With r2SCAN, harmonic, at constant volume, we obtain for normal spinel magnesium orthotitanate (Mg2TiO4) in Fd3̄m a constant-volume heat capacity at 298 K (r2SCAN, harmonic approximation) of 126.0 J/(mol K). In experiments on it, the heat capacity is 129 J/(mol K) (298 K).
With r2SCAN meta-GGA, we obtain for Mg₄Rh₃Ag in I4/mmm an energy above the ground-state hull of 0.0 meV atom⁻¹, a cohesive energy of 3.70 eV per atom, a density of states at the Fermi level of 0.29 per eV per atom, a Sommerfeld constant without mass enhancement of 5.44 mJ/(mol K²) and a ρ of 6.95 g/cc.
With PBEsol+DMFT, we obtain for ScTiAg4 in P4/mmm an electronic specific heat coefficient of 19.602 mJ/(mol K²).
With PBEsol+DMFT, we obtain for CoW in Pm3̄m (at the lattice parameters of CoFe) an electronic specific heat coefficient of 9.678 mJ/(mol K²).
With PBEsol+DMFT, we obtain for Ir₃Co (112̄0) in R3̄m (t_film = 5.4 Å) (remark: doubtful: the k-mesh, or the interpolation on it, may be too coarse) an electronic specific heat coefficient of 42.12 mJ/(mol K²).
Calculations on Ir2SnSi in Pmmn with r2SCAN meta-GGA yield an energy above the ground-state hull of 2 meV atom⁻¹, a cohesive energy of 6.08 eV per atom, a density of states at the Fermi level of 0.25 per eV per atom, a Sommerfeld constant without mass enhancement of 2.36 mJ/(mol K²), a ρ of 13.15 g/cc and a heat of formation with spin-orbit effects included of -0.504 eV per atom.
Calculations on ScFeP in Pnma with r2SCAN meta-GGA yield an energy above the ground-state hull of 62 meV atom⁻¹, a cohesive energy of 5.09 eV per atom, a density of states at the Fermi level of 0.19 per eV per atom, a Sommerfeld constant without mass enhancement of 1.38 mJ/(mol K²) and a ρ of 5.05 g/cc.
With PBEsol+DMFT, we obtain for HfZrMo2 in P4/mmm an electronic specific heat coefficient of 20.000 mJ/(mol K²).
With PBEsol+DMFT, we obtain for WCo₅ in Cmmm (under biaxial strain of +1.2% in the (001) plane) an electronic specific heat coefficient of 36.468 mJ/(mol K²).
With r2SCAN+rVV10, we obtain for amorphous Al77Hf17Sr6 oxynitride with 7% N (remark: a learned potential made the glass) a phonon entropy Sph (T = 300 K) of 1.84 k_B per atom and a zero-point energy of 84.8 meV atom⁻¹.
With PBEsol+DMFT, we obtain for Mo₂Co₃Si₄ (010) in Imm2 (t_film = 5.8 Å) an electronic specific heat coefficient of 17.361 mJ/(mol K²).
Calculations on Ba₂CuO₂F in R3̄m with DFT (PBEsol) yield a lowest optical phonon frequency at Γ (imaginary shown as negative) of 45.89 cm^-1, an average high-frequency dielectric constant of 3.739, a linear CTE α_avg (300 K) of 17.39 10⁻⁶/K, a mode-averaged Grüneisen parameter at room temperature of 1.416, an isobaric heat capacity Cp at room temperature of 136.32 J/(mol K) and a 298.15 K entropy of 205.08 J/(mol K).
With r2SCAN meta-GGA, we obtain for PdAl a volume change on formation from the elements of -6.68 %, a formation energy (E_form) of -180.2 kJ/mol, an energy with respect to the most stable combination of other phases of -19.4 kJ/mol, an E-modulus of 191 GPa, a bulk modulus of 165 GPa and a shear modulus (μ) of 73 GPa.
With r2SCAN meta-GGA, we obtain for Sc2Pt5Ga in Pbam an energy above the ground-state hull of 5 meV atom⁻¹, a cohesive energy of 6.02 eV per atom, a density of states at the Fermi level of 0.51 per eV per atom, a Sommerfeld constant without mass enhancement of 9.68 mJ/(mol K²), a ρ of 14.89 g/cc and a heat of formation with spin-orbit effects included of -1.078 eV per atom.
With r2SCAN meta-GGA, we obtain for Sr₂Zn₆In in P3̄m1 an energy above the ground-state hull of 78 meV atom⁻¹, a cohesive energy of 1.89 eV per atom, a density of states at the Fermi level of 0.40 per eV per atom, a Sommerfeld constant without mass enhancement of 8.37 mJ/(mol K²) and a ρ of 5.97 g/cc.
With r2SCAN meta-GGA, we obtain for AuGaO2 in P63/mmc a 50 K vibrational entropy of 9.2 J/(mol K), a 100 K vibrational entropy of 27.6 J/(mol K), a 200 K vibrational entropy of 62.4 J/(mol K), a 298 K vibrational entropy of 91.2 J/(mol K), a 600 K vibrational entropy of 152.4 J/(mol K) and a 1000 K vibrational entropy of 201.2 J/(mol K).
Calculations on Nb₄O₅ in Cmmm with r2SCAN, harmonic yield a r2SCAN ratio of the top to the bottom of the first phonon gap (1 if gapless) of 1.11, a phonon zero-point energy computed with the r2SCAN functional of 62.9 meV atom⁻¹ and a vibrational entropy S_vib at 298 K (r2SCAN) of 169.2 J/(mol K).
With r2SCAN meta-GGA, we obtain for Na2Cu(OH)4 in Pna21 a heat capacity Cv at 50 K of 29 J/(mol K), a heat capacity Cv at 100 K of 79 J/(mol K), a heat capacity Cv at 200 K of 143 J/(mol K), a heat capacity Cv at 298 K of 177 J/(mol K), a heat capacity Cv at 600 K of 219 J/(mol K) and a heat capacity Cv at 1000 K of 236 J/(mol K).
Calculations on Ti₄CN₃ (010) in P2/c (t_film = 12.0 Å) with PBEsol+DMFT yield an electronic specific heat coefficient of 8.112 mJ/(mol K²).
Calculations on Zr₃IrNi₂Zn₃ in P6̄2m with PBEsol+DMFT yield an electronic specific heat coefficient of 15.489 mJ/(mol K²).
Calculations on RhRuAl₂ in Fm3̄m with PET-OMAD-S (machine-learned potential) yield a lowest optical phonon frequency at Γ (imaginary shown as negative) of 210.7 cm^-1, a linear CTE α_avg (300 K) of 8.566 10⁻⁶/K, a mode-averaged Grüneisen parameter at room temperature of 1.806, an isobaric heat capacity Cp at room temperature of 89.72 J/(mol K) and a 298.15 K entropy of 97.72 J/(mol K).
With r2SCAN meta-GGA, we obtain for LaAg₆Ga₂ in P4/mmm an energy above the ground-state hull of 37 meV atom⁻¹, a cohesive energy of 3.22 eV per atom, a density of states at the Fermi level of 0.40 per eV per atom, a Sommerfeld constant without mass enhancement of 8.37 mJ/(mol K²) and a ρ of 8.79 g/cc.
With r2SCAN meta-GGA, we obtain for K2(HF)4(HF2)F in P21/c a 50 K vibrational entropy of 42 J/(mol K), a 100 K vibrational entropy of 122 J/(mol K), a 200 K vibrational entropy of 241 J/(mol K), a 298 K vibrational entropy of 323 J/(mol K), a 600 K vibrational entropy of 497 J/(mol K) and a 1000 K vibrational entropy of 645 J/(mol K).
Calculations on trivanadium tetrasulfide (V3S4) in C2/m with r2SCAN meta-GGA yield an energy above the ground-state hull of 0.0 meV atom⁻¹, a cohesive energy of 4.99 eV per atom, a density of states at the Fermi level of 0.07 per eV per atom, a Sommerfeld constant without mass enhancement of 1.19 mJ/(mol K²) and a ρ of 4.01 g/cc.
With r2SCAN meta-GGA, we obtain for ScHfPt₄Ge₂ in Amm2 an energy above the ground-state hull of 49 meV atom⁻¹, a cohesive energy of 6.09 eV per atom, a density of states at the Fermi level of 0.28 per eV per atom, a Sommerfeld constant without mass enhancement of 5.20 mJ/(mol K²), a ρ of 14.32 g/cc and a heat of formation with spin-orbit effects included of -0.953 eV per atom.
Calculations on TiAl5 in P6322 with r2SCAN meta-GGA yield an energy above the ground-state hull of 89 meV atom⁻¹, a cohesive energy of 3.98 eV per atom, a density of states at the Fermi level of 0.40 per eV per atom, a Sommerfeld constant without mass enhancement of 5.64 mJ/(mol K²) and a ρ of 3.17 g/cc.
With PBEsol+DMFT, we obtain for Sc₃Ni₂Ag₃ in P6̄2m an electronic specific heat coefficient of 17.008 mJ/(mol K²).
Calculations on U₂PtC₂ in I4/mmm with r2SCAN meta-GGA yield an energy above the ground-state hull of 0.0 meV atom⁻¹, a cohesive energy of 6.86 eV per atom, a density of states at the Fermi level of 0.63 per eV per atom, a Sommerfeld constant without mass enhancement of 7.50 mJ/(mol K²), a ρ of 14.55 g/cc and a heat of formation with spin-orbit effects included of -0.546 eV per atom. As measured, it has a Sommerfeld coefficient of 150 mJ/(mol K²).
With r2SCAN+rVV10, we obtain for potassium thioarsenite (K3AsS3) in P2₁3 a 50 K vibrational entropy of 38.5 J/(mol K), a 100 K vibrational entropy of 101.5 J/(mol K), a 200 K vibrational entropy of 196.7 J/(mol K), a 298 K vibrational entropy of 260.4 J/(mol K), a 600 K vibrational entropy of 378.7 J/(mol K) and a 1000 K vibrational entropy of 466.9 J/(mol K).
With r2SCAN meta-GGA, we obtain for AgPb₂TeO₆ in R3 an energy above the ground-state hull of 81 meV atom⁻¹, a cohesive energy of 3.74 eV per atom, a density of states at the Fermi level of 0.11 per eV per atom, a Sommerfeld constant without mass enhancement of 2.6 mJ/(mol K²), a ρ of 8.38 g/cc and a heat of formation with spin-orbit effects included of -0.889 eV per atom.
Calculations on La₄Cu₃Zn in Pmm2 with r2SCAN meta-GGA yield an energy above the ground-state hull of 18 meV atom⁻¹, a cohesive energy of 3.80 eV per atom, a density of states at the Fermi level of 0.92 per eV per atom, a Sommerfeld constant without mass enhancement of 17.28 mJ/(mol K²) and a ρ of 6.68 g/cc.
With r2SCAN meta-GGA, we obtain for ZrTi₂Sb in Cmcm an energy above the ground-state hull of 0.0 meV atom⁻¹, a cohesive energy of 4.98 eV per atom, a density of states at the Fermi level of 0.51 per eV per atom, a Sommerfeld constant without mass enhancement of 4.80 mJ/(mol K²), a ρ of 6.41 g/cc and a heat of formation with spin-orbit effects included of -0.577 eV per atom.